Calculated properties

amorphous Si55H37N8 at 2.044 g/cm³ was studied in r²SCAN+rVV10 (remark: a learned potential made the glass), where its Young's modulus equals 71.9 GPa, its mean coordination equals 3.86, its mean bond length equals 2.218 Å, its formation energy equals 0.0253 eV/atom and its pressure equals 2.6 GPa. amorphous C53B28Si19 at 2.455 g/cm³ was studied in r²SCAN+rVV10 (remark: a learned potential made the glass), where its Young's modulus equals 259.310 GPa, its mean bond length equals 1.724 Å, its formation energy equals 0.333 eV/atom and its pressure equals -5.461 GPa.